At the r2SCAN level, MgTa4H6 [P-1] shows a magnetic moment per formula unit of 0.00 μB.
At the r2SCAN+rVV10 level, ScTiSbO6 [Pnc2] shows a total spin moment per formula unit of 0.00 μB.
At the r2SCAN+rVV10 level, double perovskite Ba2MgMoO6 shows a magnetic moment of 0.00 μB per formula unit.
At the r2SCAN level, Nb4Fe7Ge [P-3m1] shows a magnetic moment per formula unit of 0.00 μB.
At the r2SCAN level, Tc2Ir3Pt [Amm2] shows a magnetic moment per formula unit of 0.00 μB.
At the r2SCAN+rVV10 level, UZr2S6 [P-31m] shows a net magnetic moment of 0.00 μB/formula unit.
According to r2SCAN+rVV10, Cs4NiAs2 [R-3m] has a total spin moment of 0.00 μB per formula unit.
At the r2SCAN+rVV10 level, Ag3GaSnO5 [P2/c] shows a net magnetic moment of 0.00 μB per formula unit.
According to r2SCAN, Sc3TaN4 [R-3m] has a total spin moment of 0.00 μB per formula unit.
According to PBEsol, BaMnP [P4/nmm] (remark: other calculations of this phase find no net moment) has a net magnetic moment per formula unit of 1.55 μB.
According to MS1, CeRuBiO [P4/nmm] (remark: another spin order may be lower) has a net magnetic moment of 1.04 μB/formula unit.
At the PBEsol level, Heusler Co2MnGa [Fm-3m] shows a net magnetic moment of 4.10 μB/formula unit.